Computed values

| Crystal | Space group | Theory | Result |
|---|---|---|---|
| tetragonal NbMo4N4 | I4/m, no. 87 | MACE-MPA-0 (machine-learned potential) | unit-cell volume 199.3 Å³; number of formula units Z 2; volume per atom 11.07 Å³ |
| rhombohedral Ga4InP3As2 | R3m, no. 160 | LDA | cell volume (hexagonal axes) 648.5 Å³; number of atoms in the cell 30 |
| tetragonal CuLiPd6Pt4 | I4/mmm, no. 139 | SevenNet-0 (machine-learned potential) | volume of the unit cell 354.2 Å³; number of atoms in the cell 24 |
| triclinic Co2O2(SO4)·3H2O | P-1, no. 2 | r2SCAN+rVV10 | unit-cell volume (72 atoms) 613.4 Å³; volume per atom 8.520 Å³ |
| tetragonal GaAlHf4 | I422, no. 97 | PET-MAD-S 1.6 (machine-learned potential) | cell volume 238.3 Å³; number of atoms in the cell 12; volume per atom 19.86 Å³ |
| tetragonal Pd2USi2 | I4/mmm, no. 139 | MACE-MPA-0 (machine-learned potential) | volume of the conventional unit cell (Z = 2) 171.5 Å³ |
| rhombohedral Ga6BAs7 | R3m, no. 160 | r2SCAN | unit cell volume (hexagonal axes, 42 atoms) 902.0 Å³ |
| high-pressure CoLiPO4 | - | PBE | cell volume V 283.1 Å³; number of atoms in the cell 28; volume per atom 10.11 Å³ |
| orthorhombic Al2CuNi2Ti | Amm2, no. 38 | EAM (force field) | volume of the conventional unit cell (Z = 2) 169.6 Å³ |
| triclinic ScK3H4F2 | P-1, no. 2 | PBEsol | unit-cell volume (Z = 1) 175.7 Å³ |
| CuAu-ordered Ga2AsP | - | SCAN | volume of the unit cell (4 atoms) 86.51 Å³; volume per atom 21.63 Å³ |
| monoclinic Ta4Cu2O11 | C2/c, no. 15 | r2SCAN+U | cell volume V 835.7 Å³; number of atoms in the cell 68 |